Calculated properties

According to GGA-PBEsol, ordered LaP0.5Sb0.5 (space group P4/mmm) has a unit cell volume of 121.1 Å³ and a number of atoms in the cell of 4. At the GGA-PBEsol level, ordered Sn0.125Si0.375Ge0.5 (space group P3m1) shows a unit cell volume of 184.4 Å³ and a number of atoms in the cell of 8.